crystal	symmetry	case	theory	cell volume per atom [Å3/atom]
orthorhombic PbMgSe₂	Pmc2₁	-	GGA-PBEsol	30.2
Pt3Se8	R-3	-	GGA-PBEsol	19.4
tetragonal La₅Ga₂Ge	I4/mcm	-	r²SCAN	29.5
rhombohedral Ba₂HfBiO₆	R3̄	-	r²SCAN	15.6
Ir4MgCd2Si	Amm2	-	HSE12s	14.9
monoclinic Zr₂PtNiSi₄	Pm	+3% (100) biaxial strain	r²SCAN	16.4
tetragonal Y₂MgZn₄Ga₃	P4̄m2	-	r²SCAN	18.5
tetragonal KAu₈Ga₁₄	I4/mmm	-	r2SCAN+rVV10	19.3